Calculated properties

| Crystal | Space group | Case | Functional | Calculated band gap [eV] |
|---|---|---|---|---|
| orthorhombic CaSF | Cmce | - | HSE06 hybrid DFT | 2.42 |
| tetragonal CoPdSi | P4/nmm | cell parameters taken from PdPtSi | HSE06 hybrid DFT | 0.00 |
| monoclinic Rb₄AgAuAs₂ | C2/m | - | HSE06 hybrid DFT | 1.68 |
| LuCuO3 | Pnma | - | r2SCAN+U+rVV10 | 0.54 |